Dy5SiS5(10-1) (Cm); r²SCAN (remark: on the second side of (10−1), N next to Dy, H to Dy and Si); dissociation barrier of adsorbed NH3 (r2SCAN): 0.94 eV; NH3 dissociation TS energy (r2SCAN): -0.126 eV; r2SCAN final-state (FS) energy of NH3 split into neighbouring adsorbates: -0.75 eV